Computed values

W5Mo3 (space group Pm) by EAM (force field) → volume of the conventional unit cell (8 atoms) 132.7 Å³
cubic SrTiO3 (space group Pm-3m, cubic) by PBEsol → unit cell volume (5 atoms) 59.27 Å³, volume per atom 11.85 Å³
rhombohedral yttrium indium selenide YInSe2 (space group R-3m, rhombohedral) by HSE06 → volume of the unit cell (hexagonal axes) 343.3 Å³, number of formula units Z 3
orthorhombic Y-Ni-Sn compound Y2NiSn6 (space group Cmmm, orthorhombic) by r2SCAN → unit cell volume (Z = 2) 436.0 Å³, volume per atom 24.22 Å³
orthorhombic nickel gallium antimonide Ni2GaSb (space group Pmn2_1, orthorhombic) by PBEsol → cell volume V 118.0 Å³, number of formula units Z 2
rhombohedral tin nitride Sn3N4 (space group R-3m, rhombohedral) by HSE06 → unit-cell volume (hexagonal axes) 277.4 Å³, number of atoms in the cell 21
monoclinic Cs6Tl2YTe4F23 (space group C2/m, monoclinic) by r²SCAN+rVV10 → volume of the conventional unit cell (Z = 2) 1498 Å³, volume per atom 20.80 Å³
monoclinic Sc-Co-Ru-Ir compound Sc2CoRu2Ir (space group C2/m, monoclinic) by HSE06 → cell volume 189.9 Å³, number of atoms in the cell 12
cubic molybdenum chloride MoCl3 (space group Pm-3m, cubic) by PBEsol → unit cell volume 105.2 Å³, number of atoms in the cell 4
monoclinic Sn6Ge8Si5C (space group Pm, monoclinic) by LDA → conventional cell volume (Z = 1) 461.8 Å³
AgCuGa2O4 (space group P-6m2) by HSE06 → cell volume 92.07 Å³, number of atoms in the cell 8
tetragonal Hf-Fe-Pt compound Hf4FePt (space group P4/mcc, tetragonal) by r2SCAN → unit cell volume 227.7 Å³, number of atoms in the cell 12, volume per atom 18.98 Å³